orthorhombic AgHg<sub>2</sub>BS<sub>4</sub> in Pmn2<sub>1</sub>
functional: r2SCAN, an upper bound
polar well depth: 154.8 meV atom⁻¹
barrier height ΔE for switching the polarization from +P to −P: 154.8 meV atom⁻¹

rhombohedral LiMoO<sub>2</sub> in R-3m
functional: r2SCAN+U, an upper bound
polar well depth: 0.0 meV atom⁻¹
barrier height ΔE for switching the polarization from +P to −P: 0.0 meV atom⁻¹